With r2SCAN meta-GGA, we obtain for intermetallic YScAg2 in P4/mmm a mean Bader effective charge Q_B of Y of 1.61 e, a mean Bader effective charge Q_B of Sc of 1.52 e and a mean Bader effective charge Q_B of Ag of -1.56 e. Calculations on scandium titanium arsenide (ScTiAs2) in R-3m with r2SCAN meta-GGA yield a plasma frequency ω_p of 3.76 eV, a Fermi-surface rms average of v_F of 4.58 ×10⁵ m/s, a product of resistivity and mean free path of 18.0 ×10⁻¹⁶ Ω m², a minimum plasma frequency of 3.57 eV, a ħω_p (max) of 3.84 eV and a figure of merit ρλ along the optimal transport axis of 16.9 ×10⁻¹⁶ Ω m².